DFT results

formula & space group & method & shortest H–O bond length [Å] & shortest H–N bond length [Å] & shortest C–H bond length [Å] & shortest C–O bond length [Å] & shortest C–N bond length [Å] \\
\hline
C10H16N8O3 & I41 & r2SCAN+rVV10 & 0.98 & 1.02 & 1.08 & 1.23 & 1.33 \\